Calculated properties

DFT (r2SCAN) run on Ag3GaPd6 (P2_1/m, monoclinic) finished: Ga 4p PDOS per atom integrated over occupied states = 2.0, mean energy of the filled gallium 4p states measured from the Fermi level = -3.91 eV
r2SCAN+rVV10 with HSE06 band edges run on Fm-3m LaN(100) on P4/nmm SrTiN2(001) finished: ΔE_v (LaN relative to SrTiN2) = 0.532 eV, ΔE_c (LaN relative to SrTiN2) = -0.743 eV
r2SCAN+rVV10 run on P-3m1 MgO2H2(0001) on a P-3m1 BaMg2Bi2(0001) substrate, fit 2 finished: interfacial work of separation = 0.505 J m-2, d_min (film–substrate) = 2.07 Å, interface dipole potential step ΔV = -2.55 eV
DFT (r2SCAN) run on CdGa4P4S (R3m, rhombohedral) finished: hull distance = 21 meV/atom, cohesive energy of the solid = 3.45 eV per atom, density ρ = 4.30 g/cm^3
r2SCAN+rVV10 run on Cl8KLiY2 (P2/m, monoclinic) finished: magnitude of the Li quadrupole coupling constant = 0.108 MHz, highest Li NQR frequency = 0.056 MHz, electric field gradient (EFG) V_zz at yttrium nuclei = -7.00 ×10²¹ V/m², η_Q(Y) = 0.83
r2SCAN+U+rVV10 run on Cl8CrCs5 (Cmmm, orthorhombic) finished: saturation magnetisation μ_0M_s = 0.058 T
HSE06 + SOC run on vacancy-ordered double perovskite Cs2I6Te, free holes finished: Seebeck coefficient at 300 K and a carrier concentration of 1e+18 cm⁻³ = 658 μV/K, Seebeck coefficient at 300 K and a carrier concentration of 1e+19 cm⁻³ = 460 μV/K, Seebeck coefficient at 300 K and a carrier concentration of 1e+20 cm⁻³ = 265 μV/K, Seebeck coefficient at 300 K and a carrier concentration of 1e+21 cm⁻³ = 81 μV/K
r2SCAN+rVV10 run on I-4 Ni3P(101) on a P-1 Ca2V2O7(001) substrate finished: d_min (film–substrate) = 1.83 Å, interface dipole potential step ΔV = 0.827 eV
hybrid DFT (HSE06) run on Rb2(AsF6)F2 (C2/m) finished: theoretical E_g (direct) = 4.39 eV
r2SCAN+rVV10 run on C8H9NO9Zn (P-1, triclinic) finished: C45 = 0.3 GPa, C46 = -0.2 GPa, C56 = 0.4 GPa
r2SCAN+rVV10 with HSE06 band edges run on Al2Te5 (C2/m), Al vacancy (remark: further charges may be stable) finished: E(+1/−2) - E_VBM = 0.53 eV, E_CBM - E(+1/−2) = 0.90 eV, E(−2/−3) - E_VBM = 1.00 eV, E_CBM - E(−2/−3) = 0.43 eV
r2SCAN+rVV10 run on Eu2Se4Si (P2_1/m, monoclinic) finished: hull distance = 60 meV/atom, cohesive energy of the solid = 4.48 eV per atom, density ρ = 5.82 g/cm^3
DFT (r2SCAN) run on Ti2AuC (P63/mmc) finished: density of states at the Fermi energy including spin-orbit interaction = 0.81 per eV per atom
DFT (PBEsol) run on MgMnF6 (P312) finished: net spin moment = 0.4 μ_B/atom
DFT (r2SCAN) run on Bi3FO4 (P2/c, monoclinic) finished: G = 15.6 GPa, E-modulus = 40.4 GPa, Poisson ratio = 0.30, density ρ = 8.15 g/cm^3, bulk modulus = 32.1 GPa, universal anisotropy index (5G_V/G_R + K_V/K_R − 6) = 3.2
PET-OMAD-S+D3(BJ) (machine-learned potential) run on HfO8Si2Sn (P2/m, monoclinic) finished: VRH shear modulus G = 135.2 GPa, VRH-averaged elastic modulus E = 344.3 GPa, ν (Hill average) = 0.273, longitudinal sound speed in the polycrystalline material = 8.021 km s⁻¹, polycrystalline transverse sound velocity = 4.480 km s⁻¹, elastic Debye temperature θ_D = 691.8 K
hybrid DFT (HSE06) run on a-SiN1.333, C(N) center, avg. over sites (remark: this method failed its lab check in oxides; a learned potential made the glass) finished: E_CBM - E(+2/+1) = 4.16 eV
G0W0 from r2SCAN (with r2SCAN's spin-orbit coupling added) run on ClLuO (P4/nmm, tetragonal) finished: theoretical direct bandgap E_g,dir (G0W0 with SOC) = 7.34 eV, theoretical difference between the direct and fundamental band gaps (G0W0+SOC) = 0.17 eV
PET-MAD-S 1.6 (machine-learned potential) run on CoCr2 (Fd-3m, cubic), (111) biaxial strain, ε = -1% finished: min. optical phonon freq. at Γ (imag. as negative) = 138.0 cm^-1
DFT (r2SCAN) run on AgSiZr (P-6m2, hexagonal) finished: width of the photon-energy range with hyperbolic dispersion = 0.00 eV, mean imaginary dielectric constant ε₂ due to interband transitions at wavelengths of 800 to 2500 nm = 31
r2SCAN shifted to the HSE06 gap run on chalcopyrite MgN2Si finished: long-wavelength index of refraction = 1.99, high-frequency dielectric constant = 3.98, refractive index at 589 nm = 2.03, long-wavelength Δn = 0.050, Δn at 589 nm = 0.057, Abbe value = 41
DFT (r2SCAN) run on La3O7Ta (Cmmm, orthorhombic) finished: bulk-to-shear modulus ratio = 1.99, speed of sound (longitudinal) = 5.97 km s⁻¹, transverse wave speed c_T = 3.27 km s⁻¹, v_m = 3.65 km s⁻¹, Debye temperature θ_D = 437 K, κ_min = 1.1 W m⁻¹ K⁻¹
r2SCAN+rVV10 run on Fm-3m ThN(100) on a Pnma Sb2S3(100) substrate finished: d_min (film–substrate) = 2.71 Å, interface dipole potential step ΔV = -1.84 eV
DD-RSH-CAM run on O10Si3SrY2 (P-1, triclinic), Zr(Y) center, crystallographic site 2i, (x, y, z) = (0.34, 0.24, 0.69) finished: E(+1/0) - E_VBM = 6.80 eV, E_CBM - E(+1/0) = 2.05 eV, E(−2/−3) - E_VBM = 8.80 eV, E_CBM - E(−2/−3) = 0.05 eV
DFT (r2SCAN) run on C12FrN12O11Rb11Se (P1, triclinic), (12-3) surface finished: surface energy = 0.2 J m-2
r2SCAN+U run on O9V4 (Pnma, orthorhombic) finished: volume-normalised absorption cross-section of a small spherical particle in water over 400–700 nm = 4.8 μm²/μm³, volume-normalised absorption cross-section of a small spherical particle in water over 700–1350 nm = 4.3 μm²/μm³
DFT (r2SCAN) run on Ag4GaZn2 (Cmmm, orthorhombic) finished: bulk elastic modulus = 92 GPa
r2SCAN+rVV10 run on C2H8N4O4S2 (P-1, triclinic) finished: ⟨V_Bader⟩(C) = 5.6 Å3, ⟨V_Bader⟩(H) = 2.5 Å3, ⟨V_Bader⟩(O) = 16.3 Å3, ⟨V_Bader⟩(N) = 14.8 Å3, ⟨V_Bader⟩(S) = 16.7 Å3
DFT (r2SCAN) run on Rh5Sb5Ta4 (I-4, tetragonal) finished: rms thermal displacement of Ta atoms parallel to c at 298 K = 0.059 Å, root mean square atomic displacement (Ta, ⊥ c, 298 K) = 0.060 Å, rms thermal displacement of Rh atoms parallel to c at 298 K = 0.063 Å, root mean square atomic displacement (Rh, ⊥ c, 298 K) = 0.063 Å, rms thermal displacement of Sb atoms parallel to c at 298 K = 0.067 Å, root mean square atomic displacement (Sb, ⊥ c, 298 K) = 0.067 Å
DFT (r2SCAN) run on Mg3Mn2Y4 (P2/m, monoclinic) finished: average Bader charge of Y = 1.07 e, average Bader charge of Mg = -0.09 e, average Bader charge of Mn = -2.01 e
DFT (r2SCAN) run on Ba3Cu (P4/mmm, tetragonal) finished: electric field gradient (EFG) V_zz at copper nuclei = -0.03 ×10²¹ V/m²
DFT (r2SCAN) run on Au3CuMg (C2/c, monoclinic) finished: ε_2^inter(3 eV) = 7.1, ε_2^inter(5 eV) = 4.9